crystal	symmetry	case	method	result
Zn7Al3	C2/m	-	r²SCAN	states at the Fermi level per eV per atom of its element (Zn 3d) 0.011; states at the Fermi level per eV per atom of its element (Al 3p) 0.32
PdV2O6	C2/m	-	r²SCAN	formation energy -2.01 eV/atom
SrCu2In	R-3m	-	r²SCAN	unscreened plasma energy of free electrons 5.71 eV; least unscreened plasma energy over polarisations 2.73 eV; lowest plasmon 10.75 eV; plasmonic quality −ε1/ε2 at 633 nm 1.2; sunlight absorbed by an opaque piece 35 %; daylight through a 10 nm film 51 %
In2SnBi2	C2/m	(010) surface, ending in In2SnBi2 over In2SnBi2	r2SCAN+rVV10	work function 4.00 eV